Simulation summary

[r2SCAN+rVV10] GdFe(CN)₆·4H₂O (No. 63): vibrational entropy (50 K) = 42 J/(mol K), vibrational entropy (100 K) = 130 J/(mol K), vibrational entropy (200 K) = 299 J/(mol K), vibrational entropy (298 K) = 439 J/(mol K), vibrational entropy (600 K) = 749 J/(mol K), vibrational entropy (1000 K) = 1011 J/(mol K)
[r2SCAN] hexagonal Laves phase CaMg₂: vibrational entropy (50 K) = 7.5 J/(mol K), vibrational entropy (100 K) = 31.5 J/(mol K), vibrational entropy (200 K) = 72.6 J/(mol K), vibrational entropy (298 K) = 100.2 J/(mol K), vibrational entropy (600 K) = 151.2 J/(mol K), vibrational entropy (1000 K) = 189.0 J/(mol K); vs observed: standard entropy 102.6 J/(mol K) (hexagonal, 298 K)
[PET-MAD, harmonic, at constant volume, on a structure that the potential relaxed and DFT didn't] AuInMoS₄ (No. 3): harmonic heat capacity at 298 K by a learned potential = 156.1 J/(mol K)
[r2SCAN] Hf₄PS₅ (No. 12): energy above hull = 32 meV/atom, cohesive energy = 6.04 eV/atom, states at Fermi level = 0.32 per eV per atom, unenhanced Sommerfeld coefficient = 7.5 mJ/(mol K²), density = 7.35 g/cm³, formation energy with spin-orbit coupling = -1.676 eV/atom
[r2SCAN+rVV10] ZnAlSn2As4 (I-42m): energy above hull = 90 meV/atom, cohesive energy = 3.29 eV/atom, states at Fermi level = 0.30 per eV per atom, unenhanced Sommerfeld coefficient = 5.76 mJ/(mol K²), density = 5.05 g/cm³, formation energy with spin-orbit coupling = -0.208 eV/atom
[r2SCAN] La₂RhIr₃P₄ (No. 115): energy above hull = 8 meV/atom, cohesive energy = 6.00 eV/atom, states at Fermi level = 0.50 per eV per atom, unenhanced Sommerfeld coefficient = 11.8 mJ/(mol K²), density = 10.53 g/cm³, formation energy with spin-orbit coupling = -1.167 eV/atom
[r2SCAN] KEuSiS4 (P21): vibrational entropy (50 K) = 30.1 J/(mol K), vibrational entropy (100 K) = 82.6 J/(mol K), vibrational entropy (200 K) = 166.6 J/(mol K), vibrational entropy (298 K) = 226.1 J/(mol K), vibrational entropy (600 K) = 340.9 J/(mol K), vibrational entropy (1000 K) = 428.4 J/(mol K)
[r2SCAN] Ti₂AlN (No. 160): vibrational entropy (50 K) = 1.2 J/(mol K), vibrational entropy (100 K) = 11.2 J/(mol K), vibrational entropy (200 K) = 42.4 J/(mol K), vibrational entropy (298 K) = 70.8 J/(mol K), vibrational entropy (600 K) = 132.0 J/(mol K), vibrational entropy (1000 K) = 180.8 J/(mol K)
[r2SCAN] HfPd₅Al₄ (No. 123): energy above hull = 50 meV/atom, cohesive energy = 4.96 eV/atom, states at Fermi level = 0.42 per eV per atom, unenhanced Sommerfeld coefficient = 10.0 mJ/(mol K²), density = 9.11 g/cm³, formation energy with spin-orbit coupling = -0.837 eV/atom
[r2SCAN, quasi-harmonic to first order, at constant pressure, with the electrons' part, if any] Ba₃Al₁₀TiO₂₀ (No. 12): heat capacity at constant pressure at 300 K by r2SCAN = 592 J/(mol K)
[r2SCAN] AgCu₂SbSe₄ (No. 121): isochoric heat capacity (50 K) = 87.2 J/(mol K), isochoric heat capacity (100 K) = 148.8 J/(mol K), isochoric heat capacity (200 K) = 184.0 J/(mol K), isochoric heat capacity (298 K) = 192.0 J/(mol K), isochoric heat capacity (600 K) = 197.6 J/(mol K), isochoric heat capacity (1000 K) = 199.2 J/(mol K)
[r2SCAN] Ca₂MgMoO₆ (No. 14): vibrational entropy (50 K) = 7 J/(mol K), vibrational entropy (100 K) = 37 J/(mol K), vibrational entropy (200 K) = 115 J/(mol K), vibrational entropy (298 K) = 183 J/(mol K), vibrational entropy (600 K) = 333 J/(mol K), vibrational entropy (1000 K) = 455 J/(mol K)
[PBEsol+DMFT] LaYFe₂CGe₂(010) slab (No. 8), 4.0 Å thin film: electronic heat capacity coefficient γ = 17.409 mJ/(mol K²)
[r2SCAN] LaIr₂B₂ (No. 70): vibrational entropy (50 K) = 15.5 J/(mol K), vibrational entropy (100 K) = 47.5 J/(mol K), vibrational entropy (200 K) = 99.0 J/(mol K), vibrational entropy (298 K) = 137.5 J/(mol K), vibrational entropy (600 K) = 215.5 J/(mol K), vibrational entropy (1000 K) = 277.0 J/(mol K)
[r2SCAN+rVV10, quasi-harmonic to first order, at constant pressure, with the electrons' part, if any] AuCu3-type YIn₃ (No. 221): heat capacity at constant pressure at 300 K by r2SCAN = 101.6 J/(mol K)
[PBEsol+DMFT] Zr₂HfMoC₄ (No. 10) (remark: doubtful: the k-mesh, or the interpolation on it, may be too coarse): electronic heat capacity coefficient γ = 8.224 mJ/(mol K²)
[PBEsol+DMFT] Co₄Zn (No. 87), at a pressure of 16 GPa: electronic heat capacity coefficient γ = 45.995 mJ/(mol K²)
[a learned potential, harmonic, at constant volume, without any electrons' part, on a structure that the potential relaxed and DFT didn't] ScAlZrSe₅ (No. 6): harmonic heat capacity at 298 K by a learned potential = 185.6 J/(mol K)
[PBEsol+DMFT] Ti₃InO (No. 65): electronic heat capacity coefficient γ = 9.660 mJ/(mol K²)
[r2SCAN, harmonic] Mn₂Rh (No. 139): ratio of the lowest phonon gap's upper edge to its lower (1 if there is no gap) by r2SCAN = 1, zero-point energy by r2SCAN = 33.9 meV per atom, vibrational entropy at 298 K by r2SCAN = 90.6 J/(mol K)
[r2SCAN+rVV10] CuCrTe₄ (No. 12): energy above hull = 54 meV/atom, cohesive energy = 3.17 eV/atom, states at Fermi level = 0.23 per eV per atom, unenhanced Sommerfeld coefficient = 3.30 mJ/(mol K²), density = 6.80 g/cm³, formation energy with spin-orbit coupling = -0.182 eV/atom
[r2SCAN] compound Pt₁₃In₉: volume change on forming from the elements = -10.6 %, heat of formation = -1122 kJ/mol, energy above competing phases = 117 kJ/mol, Young's modulus = 126 GPa, bulk modulus = 167 GPa, shear modulus = 46 GPa
[r2SCAN+U] SrNiO3 (Pm-3m): vibrational entropy (50 K) = 8.5 J/(mol K), vibrational entropy (100 K) = 35.5 J/(mol K), vibrational entropy (200 K) = 89.0 J/(mol K), vibrational entropy (298 K) = 129.5 J/(mol K), vibrational entropy (600 K) = 210.5 J/(mol K), vibrational entropy (1000 K) = 272.5 J/(mol K)
[PBEsol+DMFT] CoAuBi3 (P21/m): electronic heat capacity coefficient γ = 7.050 mJ/(mol K²)